{"formula": "monoclinic KTlZrTe3", "sg": "P21/m", "xc": "r²SCAN+rVV10", "electron density of states mass [m_e]": 1.9, "effective density of conduction states at 300 K [per cm³]": 6.5e+19, "distance to the next conduction band [eV]": 0.09, "hole mass [m_e]": 0.62, "hole density of states mass [m_e]": 1.5, "effective density of valence states at 300 K [per cm³]": 4.6e+19}
{"formula": "tetragonal CsRbHg2F8", "sg": "I-4", "xc": "r²SCAN", "electron density of states mass [m_e]": 14, "effective density of conduction states at 300 K [per cm³]": 1.3e+21, "distance to the next conduction band of its spin [eV]": 0.14, "hole mass [m_e]": 11, "hole density of states mass [m_e]": 19, "effective density of valence states at 300 K [per cm³]": 2e+21}
{"formula": "triclinic C28H28O2P2", "sg": "P-1", "xc": "r²SCAN+rVV10", "electron density of states mass [m_e]": 7.7, "effective density of conduction states at 300 K [per cm³]": 5.4e+20, "distance to the next conduction band [eV]": 0.04, "hole mass [m_e]": 7.7, "hole density of states mass [m_e]": 7.5, "effective density of valence states at 300 K [per cm³]": 5.2e+20}
{"formula": "rhombohedral BaCaIn2Cl6", "sg": "R3", "xc": "r²SCAN+rVV10", "electron density of states mass [m_e]": 3.0, "effective density of conduction states at 300 K [per cm³]": 1.3e+20, "distance to the next conduction band [eV]": 0.29, "hole mass [m_e]": 2.5, "hole density of states mass [m_e]": 2.6, "effective density of valence states at 300 K [per cm³]": 1e+20}